First-principles data

## MgZn3(CO3)4 [R-3], at 600 K
DFT (r2SCAN) results
third-order force as a percentage of the second-order force for classical thermal displacements: 17
% of heat-carrying phonon scattering from 4ph processes: 16
wave-like tunneling share of κ_L in percent: 27

## Sr6(BP4O16)(PO4) [I-4c2], at 300 K
DFT (r2SCAN) results
third-order force as a percentage of the second-order force for classical thermal displacements: 13
wave-like tunneling share of κ_L in percent: 70

## CaFeAsF [P4/nmm], at 300 K
DFT (r2SCAN) results
third-order force as a percentage of the second-order force for classical thermal displacements: 20
% of heat-carrying phonon scattering from 4ph processes: 11
wave-like tunneling share of κ_L in percent: 2

## ZnRuO4 [P2/c], at 300 K
DFT (r2SCAN) results
third-order force as a percentage of the second-order force for classical thermal displacements: 16
% of heat-carrying phonon scattering from 4ph processes: 6
wave-like tunneling share of κ_L in percent: 7

## BaFe2(P2O7)2 [C2/c], at 300 K
r2SCAN+U results
third-order force as a percentage of the second-order force for classical thermal displacements: 13
% of heat-carrying phonon scattering from 4ph processes: 13
wave-like tunneling share of κ_L in percent: 33

## Sr6MgRu2O12 [C2/m], at 600 K
DFT (r2SCAN) results
third-order force as a percentage of the second-order force for classical thermal displacements: 21
% of heat-carrying phonon scattering from 4ph processes: 20

## YBiNi2O6 [R3], at 600 K
r2SCAN+U results
third-order force as a percentage of the second-order force for classical thermal displacements: 22
% of heat-carrying phonon scattering from 4ph processes: 6
wave-like tunneling share of κ_L in percent: 10

## Ac2NI2Cl [Ibam], at 300 K
r2SCAN+rVV10 results
third-order force as a percentage of the second-order force for classical thermal displacements: 15
% of heat-carrying phonon scattering from 4ph processes: 7
wave-like tunneling share of κ_L in percent: 7

## Mg2MoO4(SeO3) [P21], at 600 K
DFT (r2SCAN) results
third-order force as a percentage of the second-order force for classical thermal displacements: 21
% of heat-carrying phonon scattering from 4ph processes: 29
wave-like tunneling share of κ_L in percent: 49

## D8m pentavanadium trisilicide, at 300 K
DFT (r2SCAN) results
third-order force as a percentage of the second-order force for classical thermal displacements: 13
% of heat-carrying phonon scattering from 4ph processes: 4
wave-like tunneling share of κ_L in percent: 3

## Na2Cu2Si4O11 [P-1], at 600 K
DFT (r2SCAN) results
third-order force as a percentage of the second-order force for classical thermal displacements: 20
% of heat-carrying phonon scattering from 4ph processes: 32
wave-like tunneling share of κ_L in percent: 45

## SrVMoO6 [P1], at 300 K
r2SCAN+U results
third-order force as a percentage of the second-order force for classical thermal displacements: 16
% of heat-carrying phonon scattering from 4ph processes: 7
wave-like tunneling share of κ_L in percent: 11

## AuSeO3 [P-1], at 300 K
r2SCAN+rVV10 results
third-order force as a percentage of the second-order force for classical thermal displacements: 16
% of heat-carrying phonon scattering from 4ph processes: 13
wave-like tunneling share of κ_L in percent: 5

## Cr2SiO4 [Fddd], at 300 K
r2SCAN+U results
third-order force as a percentage of the second-order force for classical thermal displacements: 15
% of heat-carrying phonon scattering from 4ph processes: 13
wave-like tunneling share of κ_L in percent: 3

## BaAl2P2 [P21/c], at 300 K
DFT (r2SCAN) results
third-order force as a percentage of the second-order force for classical thermal displacements: 19
% of heat-carrying phonon scattering from 4ph processes: 4
wave-like tunneling share of κ_L in percent: 5

## Be2SnGeAs4 [I-4], at 300 K
DFT (r2SCAN) results
third-order force as a percentage of the second-order force for classical thermal displacements: 15
% of heat-carrying phonon scattering from 4ph processes: 6
wave-like tunneling share of κ_L in percent: 0.00

## orthorhombic dicobalt silicide, at 600 K
DFT (r2SCAN) results
third-order force as a percentage of the second-order force for classical thermal displacements: 23
% of heat-carrying phonon scattering from 4ph processes: 9
wave-like tunneling share of κ_L in percent: 11

## Pr(SO4)(OH) [P21/c], at 300 K
DFT (r2SCAN) results
third-order force as a percentage of the second-order force for classical thermal displacements: 14

## Cs3Mo2Cl9 [P63/mmc], at 300 K
r2SCAN+U+rVV10 results
third-order force as a percentage of the second-order force for classical thermal displacements: 22
% of heat-carrying phonon scattering from 4ph processes: 12
wave-like tunneling share of κ_L in percent: 20

## Mo2TeSe3 [P-6m2], at 600 K
r2SCAN+rVV10 results
third-order force as a percentage of the second-order force for classical thermal displacements: 17
% of heat-carrying phonon scattering from 4ph processes: 4
wave-like tunneling share of κ_L in percent: 1

## monoclinic copper germanium sulphide, at 300 K
DFT (r2SCAN) results
third-order force as a percentage of the second-order force for classical thermal displacements: 23
% of heat-carrying phonon scattering from 4ph processes: 13

## KCoO2 [P4/nmm], at 600 K
r2SCAN+U results
third-order force as a percentage of the second-order force for classical thermal displacements: 28
% of heat-carrying phonon scattering from 4ph processes: 20
wave-like tunneling share of κ_L in percent: 8

## rhombohedral Cr2S3 [R-3], at 600 K
DFT (r2SCAN) results
third-order force as a percentage of the second-order force for classical thermal displacements: 23
% of heat-carrying phonon scattering from 4ph processes: 7
wave-like tunneling share of κ_L in percent: 3

## Na2HfSi2O7 [P-1], at 300 K
DFT (r2SCAN) results
third-order force as a percentage of the second-order force for classical thermal displacements: 14
% of heat-carrying phonon scattering from 4ph processes: 17
wave-like tunneling share of κ_L in percent: 22

## Nb2PtSe2S4 [C2/m], at 300 K
r2SCAN+rVV10 results
third-order force as a percentage of the second-order force for classical thermal displacements: 15
% of heat-carrying phonon scattering from 4ph processes: 9
wave-like tunneling share of κ_L in percent: 1

## RbZnBP2O8 [P-1], at 300 K
DFT (r2SCAN) results
third-order force as a percentage of the second-order force for classical thermal displacements: 13
% of heat-carrying phonon scattering from 4ph processes: 17
wave-like tunneling share of κ_L in percent: 24

## niobium(IV) oxide [C2/m], at 600 K
DFT (r2SCAN) results
third-order force as a percentage of the second-order force for classical thermal displacements: 22
% of heat-carrying phonon scattering from 4ph processes: 9
wave-like tunneling share of κ_L in percent: 8

## AuRhS2 [R-3m], at 600 K
DFT (r2SCAN) results
third-order force as a percentage of the second-order force for classical thermal displacements: 20
% of heat-carrying phonon scattering from 4ph processes: 27
wave-like tunneling share of κ_L in percent: 0.00

## BaMnRhO6 [P312], at 600 K
DFT (r2SCAN) results
third-order force as a percentage of the second-order force for classical thermal displacements: 22
% of heat-carrying phonon scattering from 4ph processes: 14
wave-like tunneling share of κ_L in percent: 13

## NaCdAlF6 [Pnma], at 300 K
DFT (r2SCAN) results
third-order force as a percentage of the second-order force for classical thermal displacements: 18
% of heat-carrying phonon scattering from 4ph processes: 15
wave-like tunneling share of κ_L in percent: 26

## GeIrTe [P21/c], at 300 K
DFT (r2SCAN) results
third-order force as a percentage of the second-order force for classical thermal displacements: 13
% of heat-carrying phonon scattering from 4ph processes: 3
wave-like tunneling share of κ_L in percent: 1

## forsterite (dimagnesium silicate) [Pnma], at 600 K
DFT (r2SCAN) results
third-order force as a percentage of the second-order force for classical thermal displacements: 19
% of heat-carrying phonon scattering from 4ph processes: 8
wave-like tunneling share of κ_L in percent: 15